Calculated properties

Mg<sub>2</sub>MoRu (P4mm, no. 99) by r2SCAN meta-GGA -> volume of the conventional unit cell 68.00 Å³, number of formula units Z 1, volume per atom 17.00 Å³
Ti<sub>4</sub>CN<sub>3</sub> (P-3m1, no. 164) by MACE-MPA-0 (machine-learned potential) -> volume of the conventional unit cell 79.36 Å³, number of formula units Z 1
BeZn<sub>2</sub>AsP (R3m, no. 160) by r2SCAN meta-GGA -> volume of the conventional unit cell (hexagonal axes, Z = 3) 268.5 Å³, volume per atom 17.90 Å³
FeCo2AlC (P4/mmm) by r2SCAN+rVV10 -> volume of the conventional unit cell (5 atoms) 52.29 Å³, volume per atom 10.46 Å³
InS (C2/m, no. 12) by MACE-MPA-0+D3(BJ) (machine-learned potential) -> volume of the conventional unit cell (8 atoms) 216.8 Å³, volume per atom 27.10 Å³
orthorhombic MgSiN<sub>2</sub> (Pna2<sub>1</sub>, no. 33) by DFT (PBEsol) -> volume of the conventional unit cell (16 atoms) 170.7 Å³, volume per atom 10.67 Å³
Rb4NaTl3I8 (R-3m) by r2SCAN+rVV10 -> volume of the conventional unit cell (hexagonal axes, Z = 3) 2124 Å³
CaGe<sub>2</sub>Zn<sub>2</sub> (I4/mmm, no. 139) by DFT (PBEsol) -> volume of the conventional unit cell 188.6 Å³, number of formula units Z 2, volume per atom 18.86 Å³
Co<sub>4</sub>InGe<sub>3</sub> (R3, no. 146) by DFT (PBEsol) -> volume of the conventional unit cell (hexagonal axes, Z = 3) 305.7 Å³
Sc<sub>3</sub>In<sub>3</sub>AlN<sub>7</sub> (Cm, no. 8) by DFT (PBEsol) -> volume of the conventional unit cell (28 atoms) 319.5 Å³
ScHfSi (I4/mmm) by r2SCAN meta-GGA -> volume of the conventional unit cell (Z = 4) 239.5 Å³, volume per atom 19.96 Å³
Ti<sub>5</sub>Ir<sub>4</sub>Al (P4/mmm, no. 123) by HSE06 hybrid DFT -> volume of the conventional unit cell (Z = 1) 149.7 Å³
Ba<sub>3</sub>InPu<sub>2</sub>O<sub>9</sub> (P-3m1, no. 164) by r2SCAN meta-GGA -> volume of the conventional unit cell (Z = 1) 241.2 Å³
Zr4AgZn (P4/mmm) by r2SCAN+D3(BJ)-ATM -> volume of the conventional unit cell 123.5 Å³, number of atoms in the cell 6
Ba2WMoO8 (I-4) by r2SCAN meta-GGA -> volume of the conventional unit cell 403.2 Å³, number of formula units Z 2, volume per atom 16.80 Å³
half-Heusler TiCoAs (F-43m) by r2SCAN meta-GGA -> volume of the conventional unit cell 172.6 Å³, number of atoms in the cell 12, volume per atom 14.38 Å³
WTiCN (R3m, no. 160) by revPBE -> volume of the conventional unit cell (hexagonal axes) 124.1 Å³, number of atoms in the cell 12
BaF2 (P63/mmc) by r2SCAN meta-GGA -> volume of the conventional unit cell 100.4 Å³, number of atoms in the cell 6, volume per atom 16.73 Å³
TaCrCN (Pmm2, no. 25) by DFT (PBE) -> volume of the conventional unit cell 39.24 Å³, number of formula units Z 1
Fe<sub>4</sub>Ge<sub>3</sub> (P-3m1, no. 164) by r2SCAN meta-GGA -> volume of the conventional unit cell 102.4 Å³, number of atoms in the cell 7
RbAlBr<sub>5</sub>Cl (P1, no. 1) by vdW-DF3-opt1 -> volume of the conventional unit cell (Z = 1) 275.3 Å³, volume per atom 34.42 Å³
NaSbSe2 (C2/c) by r2SCAN+rVV10 -> volume of the conventional unit cell (16 atoms) 422.7 Å³, volume per atom 26.42 Å³
ScInO3 (Pm-3m) by SevenNet-0 (machine-learned potential) -> volume of the conventional unit cell 67.88 Å³, number of atoms in the cell 5
SiGe (R3m, no. 160) by GFN1-xTB (tight binding) -> volume of the conventional unit cell (hexagonal axes) 972.2 Å³, number of formula units Z 21